DFT results

crystal, space group, case, method, remark, result, experimental value
rhombohedral Zr-V-Fe compound Zr3VFe8, R3m, -, DFT-r2SCAN, -, partial DOS of Zr 4d states at EF per eV and Zr atom 0.69; partial DOS of V 3d states at EF per eV and V atom 1.42; partial DOS of Fe 3d states at EF per eV and Fe atom 0.59, -
monoclinic Sc-Ru compound Sc5Ru2, C2/c, -, DFT-r2SCAN, -, shear modulus 26.3 GPa; tensile modulus 71.2 GPa; Poisson coefficient 0.35; D_calc 4.86 g cm⁻³; bulk modulus of elasticity 79.0 GPa; universal elastic anisotropy (AU) 1.1, -
tetragonal B3LaMnSi, I4/mmm, -, DFT-r2SCAN, -, calculated electronic band gap 0.00 eV, -
tetragonal titanium gallium silicide (Ti5GaSi2), I4/mcm, "neutral vacancy on the Si sublattice, 32-atom cell", DFT-r2SCAN, -, mean outward NN displacement Δr around the defect 0.012 Å; largest atomic shift in the host crystal 0.196 Å, -
film of ErSb on AlAs(001), -, -, r2SCAN with HSE06 band edges, this method failed a lab check: a barrier's change between two contacts on one III–V crystal; this method failed a lab check: a barrier's change between two nitrides or other such compounds on Si or Ge; 4f levels left out, electron barrier height 0.48 eV; hole barrier height 1.51 eV, -
orthorhombic O3SrZr, Pnma, -, DFT-r2SCAN, -, "aa component of the lattice thermal conductivity tensor at room temperature (BTE with r2SCAN force constants) 3.72 W/(m·K); r2SCAN lattice thermal conductivity κL in the b direction at room temperature from the phonon Boltzmann equation 3.90 W/(m·K); lattice thermal conductivity along the c axis at room temperature (BTE, r2SCAN) 3.67 W/(m·K); phonon mean-free-path at a normalised accumulated thermal conductivity of 0.5 at room temperature (Peierls–Boltzmann equation, r²SCAN) 18.4 nm; average lattice thermal conductivity κL at room temperature without isotope scattering (Boltzmann transport equation, r2SCAN) 3.79 W/(m·K); four-phonon scattering fraction for heat-carrying modes at room temperature from the Boltzmann transport equation with r2SCAN 11.0 %", "thermal conductivity = 0.0226 W/(cm K) (ceramic, 298.2 K, 88% dense)"
ZrTaC, Pmmn, -, DFT-r2SCAN, -, plasma frequency ωp 3.84 eV; Fermi velocity vF (rms) 4.33 ×10⁵ m/s; bulk resistivity × electron mean free path 15.1 ×10⁻¹⁶ Ω m²; minimum plasma energy ħω_p 2.35 eV; maximum plasma frequency 4.66 eV; resistivity × MFP along the best axis 10.7 ×10⁻¹⁶ Ω m², -
gamma-B4NiO7, -, -, r2SCAN+U shifted to the HSE06 gap, -, index of refraction at 589 nm for light polarized perpendicular to the c-axis 1.76; c-axis refractive index at 589 nm 1.74, -
MoxW1−xS2 (x = 0.25)/WSSe bilayer, -, -, r2SCAN+rVV10 with HSE06 band edges, -, CBM of Mo0.25W0.75S2 relative to WSSe -0.559 eV, -
tetragonal La-Mg-Cu compound La3MgCu2, P4/mmm, -, DFT-r2SCAN, -, principal EFG component Vzz at the Mg site -0.05 ×10²¹ V/m²; quadrupole asymmetry parameter for magnesium 0.00; magnitude of CQ(Mg) 0.221 MHz; highest NQR transition frequency for Mg 0.066 MHz; principal EFG component Vzz at the Cu site -0.26 ×10²¹ V/m²; quadrupole asymmetry parameter for copper 0.00, -
monoclinic Cs2MnP2Se6, P21/c, -, r2SCAN+rVV10, -, elastic modulus c46 0.7 GPa, -
PtAu4, R-3m, (01-12) surface, DFT-r2SCAN, -, work function 5.28 eV, -
Ba2Nb2O5, Cmcm, -, DFT-r2SCAN, -, mean atomic volume 15.1 A^3/atom, -
tetragonal Pt-In-Bi compound Pt8In2Bi, P4/mmm, -, DFT-r2SCAN, -, DOS at EF with SOC 0.41 per eV per atom, -
orthorhombic yttrium iron silicide (Y2FeSi), Amm2, -, DFT-r2SCAN, -, m(Fe) 2.77 μB; m(Si) 0.06 μB, -
1T-Se2Sn, -, conduction-band electrons, r2SCAN + SOC, "The undoped crystal's own electrons and holes change the coefficient by 10 μV/K or more up to 10¹⁹ per cm³ at 900 K, and the second set's often at heavier doping and lower temperature too. Those values hang on the gap, and on giving electrons and holes the same relaxation time. r2SCAN usually makes a gap too narrow. HSE06 gives these bands a gap of 1.21 eV", Seebeck coefficient at 600 K and a carrier concentration of 1e+18 cm⁻³ -615 μV/K; Seebeck coefficient at 600 K and a carrier concentration of 1e+19 cm⁻³ -419 μV/K; Seebeck coefficient at 600 K and a carrier concentration of 1e+20 cm⁻³ -227 μV/K; Seebeck coefficient at 600 K and a carrier concentration of 1e+21 cm⁻³ -70 μV/K, -
FInS4Sb2, -, nanosheet, DFT-r2SCAN, -, IP 6.17 eV, -
MoMnGe, I4/mmm, -, DFT-r2SCAN, -, magnetization M 0.00 μB per atom, -
hexagonal ordered Mg0.5Cd1.5Pd, P6/mmm, on the lattice of MgPd2Zn3, HSEsol, -, calculated electronic band gap 0.00 eV, -
tetragonal zirconium molybdenum nitride (ZrMoN), P4/nmm, -0.5% uniaxial strain along [110], DFT-r2SCAN, -, mean atomic volume 13.4 A^3/atom, -
rhombohedral bismuth nickel indium oxide (BiNiIn2O6), R3, -, r2SCAN+U, -, spontaneous magnetization 0.10 T; spin polarization at the Fermi level -72 %, -
Na2ScIn3Te6, R-3m, -, r2SCAN+rVV10, -, E_form -0.84 eV/atom, -
tetragonal Y-Pd-Cu compound Y2PdCu, P4/mmm, -, DFT-r2SCAN, -, principal EFG component Vzz at the Y site 0.20 ×10²¹ V/m²; quadrupole asymmetry parameter for yttrium 0.00; principal EFG component Vzz at the Pd site -1.67 ×10²¹ V/m²; quadrupole asymmetry parameter for palladium 0.00; magnitude of CQ(Pd) 26.7 MHz; highest NQR transition frequency for Pd 8.02 MHz, -
LaFeAl5, P4/mmm, -, DFT-r2SCAN, -, magnetization M 0.00 μB per atom, -
Rh2VSn, I4/mmm, -, "MACE-MPA-0 (a learned potential that was trained on PBE), at its own relaxed structure and not DFT's", -, E_form -0.43 eV/atom, -
tetragonal gold indium selenide (AuInSe2), I-42m, at 300 K, r2SCAN+rVV10, -, heat-carrier mean free path (median) 27 nm; median phonon group velocity (heat-carrying modes) 1.7 km s⁻¹; median lifetime of the phonons responsible for heat conduction 15 ps, -
YPdPtAl, P-6m2, -, DFT-r2SCAN, -, hyperbolic bandwidth 0.00 eV; average imaginary part of the interband relative permittivity (800–2500 nm) 38, -
monoclinic H2LuO2S2Y, Pm, -1.2% biaxial strain in the (001) plane, DSH, -, calculated electronic band gap 4.35 eV, -
monoclinic Ba-Ni-Cu compound BaNiCu, P21/m, -, r2SCAN+rVV10, "metallic, and in good metals electrons carry most of the heat", "K/G 1.96; longitudinal speed of sound 2.90 km s⁻¹; sound velocity vT (shear mode) 1.60 km s⁻¹; average speed of sound 1.78 km s⁻¹; θD 175 K; κph,min 0.37 W/(m·K)", -
elpasolite AgBiCl6Cs2, -, -, GW (G0W0@r2SCAN), -, calculated electronic band gap 3.52 eV, "band gap = 2.77 eV (elpasolite (double perovskite), powder, indirect)"
tetragonal O4Sb2Zn(1 1 0) surface, P42/mbc, -, DFT-r2SCAN, -, surface energy σ 0.26 J m⁻², -
tetragonal AsLaNiRhSn, P4/nmm, -, DFT-r2SCAN, "metallic, and in good metals electrons carry most of the heat", "K/G 2.87; longitudinal speed of sound 4.46 km s⁻¹; sound velocity vT (shear mode) 2.18 km s⁻¹; average speed of sound 2.45 km s⁻¹; θD 271 K; κph,min 0.68 W/(m·K)", -